Calculated properties

## Co2FePdSe6 (R3)
DFT (r2SCAN) results
magnetisation μ0M: 0.21 T
DOS spin polarization at EF: -1 %

## monoclinic C₁₁H₁₄O₄ (P2₁)
r2SCAN+rVV10 shifted to the HSE06 gap results
energy at which direct absorption first reaches 1 per micrometre: 5.40 eV
computed optical absorption onset relative to Eg: 0.05 eV
energy at which direct absorption first reaches 10 per micrometre: 5.49 eV
α_dir(589 nm): 0.00 per μm
photovoltaic efficiency limit of a 0.5 μm film from direct optical transitions: 0.0 %